Crystal	Space group	Theory	αa (300 K) [10⁻⁶/K]	Axial thermal expansivity (1/b)(db/dT) at 300 K [10⁻⁶/K]	Linear thermal expansion coefficient along the c axis at 300 K [10⁻⁶/K]
orthorhombic ScGe	Cmcm	r²SCAN	7.0	12.0	15.2
hexagonal YPtP	P-6m2	r²SCAN	7.7	7.7	12.0
wolframite-type GaTaO4	P2/c	r²SCAN	5.8	5.7	3.6